DFT results

We ran r2SCAN+rVV10 on C₄H₁₀N₄Na₂O₇ (space group No. 2) and found that its hole effective mass at 3° from the a axis is 11 m0.

We ran DFT-PBEsol on Sc2Pt2Al (space group Immm) and found that its lowest optical phonon frequency at Γ (imaginary shown as negative) is 86.42 1/cm.